First-principles data

With HSE06+BSE, we obtain for Y2VBiO8 [I-4m2] a binding energy Eb of the lowest-energy direct exciton of 1.099 eV and a spectral position of the lowest-energy bright exciton of 2.493 eV. Experimentally, Lu2Si2O7 (C2/m) has a refractive index of 1.74 (Ce-doped). With HSE06+BSE, we obtain for beta-lutetium pyrosilicate (-1.5% biaxial strain in the (100) plane) (remark: doubtful) a binding energy Eb of the lowest-energy direct exciton of 1.056 eV, a spectral position of the lowest-energy bright exciton of 5.441 eV and a 589 nm refractive index with excitonic contributions included of 1.851. Calculations on MgPbTi₂O₆ [Pmm2, no. 25] with HSE06+BSE yield a binding energy Eb of the lowest-energy direct exciton of 0.746 eV, a spectral position of the lowest-energy bright exciton of 3.907 eV and a 589 nm refractive index with excitonic contributions included of 2.266. Experiment gives unstrained CaO2 (tetragonal, I4/mmm) a refractive index of 1.895 (at 589 nm). Calculations on CaO2 [C2/c] (-4.5% biaxial strain in the (001) plane, other dimensions held) with G0W0+BSE yield a binding energy Eb of the lowest-energy direct exciton of 1.699 eV, a spectral position of the lowest-energy bright exciton of 4.636 eV and a 589 nm refractive index with excitonic contributions included of 1.857. Calculations on BaMgS₂O₈ [R3̄, no. 148] with HSE06+BSE yield a binding energy Eb of the lowest-energy direct exciton of 1.148 eV, a spectral position of the lowest-energy bright exciton of 7.072 eV and a 589 nm refractive index with excitonic contributions included of 1.711. With HSE06+BSE, we obtain for C14H24Sn2 [C2/m] a binding energy Eb of the lowest-energy direct exciton of 2.403 eV, a spectral position of the lowest-energy bright exciton of 4.876 eV and a 589 nm refractive index with excitonic contributions included of 1.748. With HSE06+BSE, we obtain for YNaO₂ [C2/m, no. 12] a binding energy Eb of the lowest-energy direct exciton of 0.846 eV, a spectral position of the lowest-energy bright exciton of 5.120 eV and a 589 nm refractive index with excitonic contributions included of 2.003. With HSE06+BSE, we obtain for RbCaSbI6 [P312] a binding energy Eb of the lowest-energy direct exciton of 0.761 eV and a spectral position of the lowest-energy bright exciton of 2.470 eV.